Calculated properties

Pm-3m ScAl3(110) on Pnma Sb2Se3(100)
functional: r2SCAN+rVV10
remark: this method failed a lab check: work of separation
work of separation (WoS): 1.69 J/m2

RbBr(110) [Fm-3m] on top of SiO2(01-11) [P3221]
functional: r2SCAN+rVV10
work of separation (WoS): 0.254 J/m2
d_min (film–substrate): 2.28 Å
interface dipole potential step ΔV: -1.89 eV